Task: estimate the r²SCAN result for CdAl2ThO6 (R32).
Answer: cell volume V (hexagonal axes) 313.5 Å³, number of atoms in the cell 30 and volume per atom 10.45 Å³

Task: estimate the PET-OMat-S+D3(BJ) (machine-learned potential) result for ordered BeS0.2Te0.8 (Imm2, No. 44).
Answer: unit cell volume (20 atoms) 399.8 Å³

Task: estimate the r²SCAN result for GeLi4Zn3 (P-4m2, No. 115).
Answer: unit cell volume 112.7 Å³ and number of formula units Z 1

Q: What does revM06 give for AsRhTh (F-43m, No. 216)?
A: The unit cell volume (12 atoms) is 272.0 Å³.